First-principles data

According to DFT-PBEsol, rhombohedral ZrVCN (R3m, no. 160) has a lowest q = 0 optical phonon frequency ν_opt (minus sign if imaginary) of 167.8 cm⁻¹.
According to DFT-r2SCAN, orthorhombic Na2W2O7 (sodium ditungstate) (Cmc21, no. 36) has an elastic stiffness constant C11 of 373 GPa, an elastic stiffness constant C12 of 42.1 GPa, an elastic stiffness constant C13 of 71.9 GPa, an elastic stiffness constant C22 of 109 GPa, an elastic stiffness constant C23 of 26.9 GPa and an elastic stiffness constant C33 of 147 GPa.